DFT results

revPBE0 gives RbLiS (P-6m2, no. 187) a computed band gap of 4.34 eV. r2SCAN gives strontianite (strontium carbonate) (T/K = 600) a frequency below which heat is carried (50%) of 70 cm-1. r²SCAN+rVV10 predicts that amorphous In22.1Zn9.7Sn8.5O59.8 (remark: a learned potential made the glass; this method failed its lab check; its conductivities tend to be low) has a Allen-Feldman thermal conductivity (600 K) of 0.880 W/(m K). r2SCAN predicts that the (01-13) surface of BaSnGe (P-3m1) has a work function of 3.10 eV. r²SCAN with HSE06 band edges gives vanadium incorporated on the zinc sublattice in ZnBe2Se3 (Cc, no. 9) a zero phonon line (electron capture at charge +1) of 2.14 eV, a relaxation energy (electron capture at charge +1) of 0.36 eV, a mean phonon energy (electron capture at charge +1) of 38 meV, a lower bound on the Huang Rhys factor (electron capture at charge +1) of 9.4, a classical barrier to nonradiative capture (electron capture at charge +1) of 2.20 eV and an emission peak if radiative (electron capture at charge +1) of 1.78 eV. r2SCAN predicts that Yb4Ge3Si (Pmm2) has a permittivity at 633 nm (ε1) of 5.6 and a permittivity at 633 nm (ε2) of 9.5. r2SCAN predicts that BaZnSn (P6_3/mmc, no. 194) has a resistivity times mean free path along worst axis of 201 ×10⁻¹⁶ Ω m². r2SCAN predicts that VRuIrZn (F-43m, no. 216) has an electrons per atom (filled shells, V 3d) of 3.8, a band centre from the Fermi level (filled shells, V 3d) of -3.13 eV, an electrons per atom (filled shells, Ru 4d) of 7.5, a band centre from the Fermi level (filled shells, Ru 4d) of -2.96 eV, an electrons per atom (filled shells, Ir 5d) of 8.1 and a band centre from the Fermi level (filled shells, Ir 5d) of -3.75 eV.